According to PET-OMat-S (machine-learned potential), CoPt2Cu2 [P-3m1] (uniaxial strain ε = -2.4% along [0001]) has a strain energy per atom of 6.383 meV atom⁻¹ and a uniaxial stress σ (positive in tension) of -6.358 GPa. At the r2SCAN+rVV10 level, K4HgSb2 [R-3m] (evaluated at temperature T = 300 K) shows a phonon thermal conductivity in the a direction inside one 100 nm grain of 0.70 W m-1 K-1, a b-axis κph within one 100 nm crystallite of 0.70 W m-1 K-1 and an intragrain lattice thermal conductivity along c for a grain size of 100 nm of 0.68 W m-1 K-1. At the r2SCAN with HSE06 band edges level, the point defect S_Al in chalcopyrite silver aluminum disulfide shows a zero-phonon line for electron capture in charge state 0 of 1.72 eV, a structural relaxation energy after a defect of charge 0 captures an electron of 0.26 eV, a mean phonon energy ħω for electron capture at q = 0 of 33 meV, a luminescence peak if a centre of charge 0 captures an electron radiatively of 1.46 eV and a PL FWHM (300 K, electron capture, initial charge 0) of 0.29 eV. At the r2SCAN level, Sc3IrGe3 [Pnma] shows a cell volume per atom of 18 Å³ per atom. According to r2SCAN, Ca2GaAl [Cmcm] has an unscreened Drude plasma frequency ħω_p of 4.01 eV, a smallest principal Drude plasma energy ħω_p of 3.13 eV, a lowest bulk plasmon energy of 12.22 eV, a plasmonic FOM (−Re ε/Im ε) at 633 nm of 0.48, a percentage of solar radiation absorbed by an opaque slab of 41 % and a T_vis of a 10 nm film of 32 %. At the r2SCAN level, Cu6AlSi [P4/mmm] shows an Al-site Vzz of 0.24 ×10²¹ V/m², an EFG asymmetry parameter η at the Al site of 0.00, an absolute value of eQV_zz/h at the aluminum nucleus of 0.835 MHz, a maximum aluminum nuclear quadrupole resonance (NQR) frequency of 0.250 MHz and a Si-site Vzz of -0.04 ×10²¹ V/m². At the r2SCAN+rVV10 level, Rb3BiPu2Te6 [C2/m] shows a heat of formation of -1.2 eV atom⁻¹. According to r2SCAN shifted to the HSE06 gap, Ca3La3(BO3)5 [P63mc] has a direct absorption edge (α = 1 μm⁻¹) of 6.67 eV, a calculated onset–gap separation (E_onset − E_gap) of 0.13 eV, a direct absorption edge (α = 10 μm⁻¹) of 7.04 eV, an absorption coefficient at 589 nm from direct transitions of 0.00 per μm and an ideal solar cell efficiency η (thickness L = 0.5 μm, direct absorption) of 0.0 %. According to HSE06+SOC, electrons in Bi2S6O21 [P-1] (remark: The electrons are so heavy that they may hop rather than move in bands, which the calculation assumes) has a Seebeck coefficient at 600 K and a carrier concentration of 1e+18 cm⁻³ of -723 μV K⁻¹, a Seebeck coefficient at 600 K and a carrier concentration of 1e+19 cm⁻³ of -524 μV K⁻¹, a Seebeck coefficient at 600 K and a carrier concentration of 1e+20 cm⁻³ of -325 μV K⁻¹ and a Seebeck coefficient at 600 K and a carrier concentration of 1e+21 cm⁻³ of -115 μV K⁻¹. At the r2SCAN level, the (10-10) surface of ScGaO3 [P63cm] (ending in O over ScGaO, O and ScGaO3) shows a surface energy γ of 1.4 J m⁻². According to r2SCAN+rVV10 shifted to the HSE06 gap, C6H14CuO8 [P21/c] has a direct absorption edge (α = 1 μm⁻¹) of 5.65 eV, a calculated onset–gap separation (E_onset − E_gap) of 1.25 eV, a direct absorption edge (α = 10 μm⁻¹) of 6.25 eV, an absorption coefficient at 589 nm from direct transitions of 0.00 per μm and an ideal solar cell efficiency η (thickness L = 0.5 μm, direct absorption) of 0.0 %. At the r2SCAN level, Ca3V2O3S4 [P63] (evaluated at temperature T = 300 K) shows a phonon thermal conductivity along the a axis of 1.2 W m-1 K-1, a κph ∥ b of 1.2 W m-1 K-1 and a lattice thermal conductivity along [001] of 2.1 W m-1 K-1. At the r2SCAN level, the Mn4Ir3Ga (116) surface [I-4m2] shows a work function Φ of 4.6 eV. According to Boltzmann equation in r2SCAN+rVV10, MgHg2Se2S [Cmc21] has an average relative linewidth ⟨Γ/ω⟩ at 300 K from the r2SCAN phonon Boltzmann equation of 8.10 %. According to HSE06, KTiF4 [Pnma] has a calculated electronic band gap of 3.5 eV. According to r2SCAN+rVV10 shifted to the HSE06 gap, Y2MnSe4 [Fd-3m] has a n(0) of 2.48, a clamped-ion dielectric permittivity ε(∞) of 6.16, a RI at 589 nm of 2.70, a direct absorption edge (α = 1 μm⁻¹) of 2.95 eV, a calculated onset–gap separation (E_onset − E_gap) of 0.93 eV and a direct absorption edge (α = 10 μm⁻¹) of 3.33 eV. At the r2SCAN level, the RuO2/InAlAs2(110) interface shows a γ_int of -2.87 J m⁻². At the r2SCAN level, strontium hydride bromide [P4/nmm] shows an energy above the hull (EAH) of 0.0 meV atom⁻¹, an energy of cohesion of 3.43 eV atom⁻¹ and a ρ of 4.28 g/cm^3. In the lab, it shows a density of 4.22 g/cm³ (PbClF type, 298 K). According to r2SCAN+rVV10, the 121Sb Mössbauer spectrum of CH6Cl6N3Sb [P21/c] has a site-averaged isomer shift δIS (rel. to InSb) of 4.69 mm/s. According to r2SCAN, La2CuZn16 [R3m] has a reflectance at 450 nm of 68 %, a reflectance at 550 nm of 66 %, a reflectance at 633 nm of 63 % and a reflectance at 650 nm of 63 %. According to rVV10, C18H12N4 [P-1] (at a pressure of 2 GPa) has a hole effective mass mh* harmonically averaged over directions of 0.528 m0. At the r2SCAN level, Ti5Al2 [C2/m] shows a ρ of 4.16 g/cm^3, a decomposition energy (negative if stable) of 39 meV atom⁻¹, an energy of cohesion of 4.65 eV atom⁻¹ and an electronic density of states at the Fermi level N(EF) of 0.69 per eV per atom. At the HSE06 level, Sc6Hf3TiN8 [Cm] shows a density of states within about 0.4 eV of the Fermi energy of 0.260 states/eV per atom and an energy relative to the composition-weighted average of Sc3Hf2N4 and Sc3Ti2N4 in their R-3m forms of 5.988 meV atom⁻¹. According to r2SCAN+rVV10, SmTe3 [Cmcm] has a Sm 5d PDOS per atom integrated over occupied states of 2.1, a Te 5s PDOS per atom integrated over occupied states of 1.8, a mean energy of the filled tellurium 5s states measured from the Fermi level of -11.09 eV, a Te 5p PDOS per atom integrated over occupied states of 4.2 and a mean energy of the filled tellurium 5p states measured from the Fermi level of -2.70 eV.